{"compound": "Br2Cr4O7Si2", "space_group": "Pc, #7", "method": "r²SCAN+U", "⟨q_Bader⟩(Cr) [e]": 1.45, "⟨q_Bader⟩(Si) [e]": 3.32, "⟨q_Bader⟩(O) [e]": -1.58, "⟨q_Bader⟩(Br) [e]": -0.71}
{"compound": "Ba2BiPZn", "space_group": "P21/m, #11", "method": "r²SCAN+rVV10", "⟨q_Bader⟩(Ba) [e]": 1.33, "⟨q_Bader⟩(Zn) [e]": 0.13, "⟨q_Bader⟩(Bi) [e]": -1.23, "⟨q_Bader⟩(P) [e]": -1.55}
{"compound": "K2O6PuSr2", "space_group": "C2/m, #12", "method": "r²SCAN+U", "⟨q_Bader⟩(K) [e]": 0.84, "⟨q_Bader⟩(Sr) [e]": 1.58, "⟨q_Bader⟩(Pu) [e]": 2.60, "⟨q_Bader⟩(O) [e]": -1.24}
{"compound": "RbSnTe2Tl", "space_group": "C2/m, #12", "method": "r²SCAN+rVV10", "⟨q_Bader⟩(Rb) [e]": 0.78, "⟨q_Bader⟩(Tl) [e]": 0.38, "⟨q_Bader⟩(Sn) [e]": 0.47, "⟨q_Bader⟩(Te) [e]": -0.82}
{"compound": "V2Rh3Ir3", "space_group": "P-6m2", "method": "DFT (r2SCAN)", "⟨q_Bader⟩(V) [e]": 1.34, "⟨q_Bader⟩(Rh) [e]": -0.32, "⟨q_Bader⟩(Ir) [e]": -0.58}
{"compound": "B4Rh4Y", "space_group": "P42/n, #86", "method": "DFT (r2SCAN)", "⟨q_Bader⟩(Y) [e]": 1.88, "⟨q_Bader⟩(Rh) [e]": -0.42, "⟨q_Bader⟩(B) [e]": -0.04}
{"compound": "H6Na3Rh", "space_group": "Pnma, #62", "method": "DFT (r2SCAN)", "⟨q_Bader⟩(Na) [e]": 0.85, "⟨q_Bader⟩(Rh) [e]": 0.08, "⟨q_Bader⟩(H) [e]": -0.44}
{"compound": "BaFeLi3N3", "space_group": "R-3, #148", "method": "DFT (r2SCAN)", "⟨q_Bader⟩(Li) [e]": 0.86, "⟨q_Bader⟩(Ba) [e]": 1.41, "⟨q_Bader⟩(Fe) [e]": 0.97, "⟨q_Bader⟩(N) [e]": -1.66}
{"compound": "Ca5(PO4)3Br", "space_group": "P63/m", "method": "DFT (r2SCAN)", "⟨q_Bader⟩(Ca) [e]": 1.65, "⟨q_Bader⟩(P) [e]": 3.87, "⟨q_Bader⟩(O) [e]": -1.59, "⟨q_Bader⟩(Br) [e]": -0.79}
{"compound": "Hf6MnTe2", "space_group": "P-62m", "method": "DFT (r2SCAN)", "⟨q_Bader⟩(Hf) [e]": 0.86, "⟨q_Bader⟩(Mn) [e]": -1.77, "⟨q_Bader⟩(Te) [e]": -1.70}
{"compound": "AgAu2Mg", "space_group": "Fm-3m, #225", "method": "DFT (r2SCAN)", "⟨q_Bader⟩(Mg) [e]": 1.64, "⟨q_Bader⟩(Ag) [e]": 0.09, "⟨q_Bader⟩(Au) [e]": -0.86}
{"compound": "Ir2Ni", "space_group": "Immm, #71", "method": "DFT (r2SCAN)", "⟨q_Bader⟩(Ni) [e]": 0.27, "⟨q_Bader⟩(Ir) [e]": -0.14}